Calculated properties

Sc3N2S in P63/mmc, no. 194 by DFT (r2SCAN) => daylight transmittance of a 10 nm film 79 %, width of the hyperbolic frequency range 0.68 eV, average interband ε₂ between 800 and 2500 nm 9.7
BaSr2Ga2Ge2 in Immm, no. 71 by DFT (r2SCAN) => daylight transmittance of a 10 nm film 27 %, width of the hyperbolic frequency range 0.31 eV, average interband ε₂ between 800 and 2500 nm 8.5
YPtZn2 in Cmcm, no. 63 by DFT (r2SCAN) => daylight transmittance of a 10 nm film 32 %, width of the hyperbolic frequency range 0.00 eV, average interband ε₂ between 800 and 2500 nm 38
YScPTe in R3m, no. 160 by DFT (r2SCAN) => daylight transmittance of a 10 nm film 44 %, width of the hyperbolic frequency range 0.48 eV, average interband ε₂ between 800 and 2500 nm 3.4
YPdZn2 in Cmcm by DFT (r2SCAN) => daylight transmittance of a 10 nm film 31 %, width of the hyperbolic frequency range 0.00 eV, average interband ε₂ between 800 and 2500 nm 40
RuO3 in P6322, no. 182 by DFT (r2SCAN) => daylight transmittance of a 10 nm film 33 %, width of the hyperbolic frequency range 0.00 eV, average interband ε₂ between 800 and 2500 nm 43
SnSb3 in Pmm2, no. 25 by r²SCAN+rVV10 => daylight transmittance of a 10 nm film 12 %, width of the hyperbolic frequency range 0.00 eV, average interband ε₂ between 800 and 2500 nm 58